DFT results

[PBEsol] GaAlIn2Se6 (#1) (remark: doubtful): mean electronic relative permittivity = 7.927, long-wavelength refractive index (mean over directions) = 2.816
[r2SCAN] YAcRb2S4 (#10): mean electronic relative permittivity = 4.229, long-wavelength refractive index (mean over directions) = 2.057
[r2SCAN] Ga3InN4 (#25) (remark: doubtful): mean electronic relative permittivity = 6.154, long-wavelength refractive index (mean over directions) = 2.481
[r2SCAN] HfZr2SiC4 (P3m1), +0.75% biaxial strain in the (11-20) plane (remark: doubtful): mean electronic relative permittivity = 12.45, long-wavelength refractive index (mean over directions) = 3.528
[r²SCAN+D3(BJ)-ATM] MgZnSe2 (Cm): mean electronic relative permittivity = 5.198, long-wavelength refractive index (mean over directions) = 2.280
[PBEsol] Zn2Cd2BeTe5 (#160) (remark: doubtful): mean electronic relative permittivity = 8.763, long-wavelength refractive index (mean over directions) = 2.960
[r²SCAN+D3(BJ)] MgCdZn2Te2S2 (P2): mean electronic relative permittivity = 6.106, long-wavelength refractive index (mean over directions) = 2.471
[r2SCAN] B2Al2PAs3 (Cm) (remark: doubtful): mean electronic relative permittivity = 9.560, long-wavelength refractive index (mean over directions) = 3.092